At the r2SCAN+U level, K₂Co₃V₂O₈(OH)₂ in C2/m, monoclinic shows a slope of E_g versus pressure of -22.9 meV/GPa, a calculated band gap volume deformation potential of 1.52 eV, a calculated direct band gap deformation potential ∂E_g,dir/∂ln V of 1.48 eV, a logarithmic volume derivative of the magnetic moment of 0.06 and an inverse volume compressibility of 66.6 GPa.